Q: What does PBEsol give for CsRb3RhO4 (Cm)?
A: The unit cell volume is 390.1 Å³ and the number of formula units Z is 2.

Task: estimate the r²SCAN result for Hf5BN4 (I4/m).
Answer: unit cell volume 240.8 Å³, number of atoms in the cell 20 and volume per atom 12.04 Å³